Ti₂V₂GeSi₇ (space group C2, No. 5), Cu substitutional on Si (Cu(Si)) (next to 5 Si, 3 Ti and 2 V), 14.3% Cu by PBEsol => DOS within ~0.4 eV of E_F 0.529 states/eV per atom
Zr3Si3N8 (space group R-3m) by PBE => DOS within ~0.4 eV of E_F 0.085 states/eV per atom